Simulation summary

Ba2Au3Sn4Ge [P-4m2] / DFT (r2SCAN) / 11 component of the elastic stiffness tensor in Voigt notation: 80.4 GPa / 12 component of the elastic stiffness tensor in Voigt notation: 46.8 GPa / 13 component of the elastic stiffness tensor in Voigt notation: 52.9 GPa / 33 component of the elastic stiffness tensor in Voigt notation: 91.8 GPa / 44 component of the elastic stiffness tensor in Voigt notation: 24.6 GPa / 66 component of the elastic stiffness tensor in Voigt notation: 19.9 GPa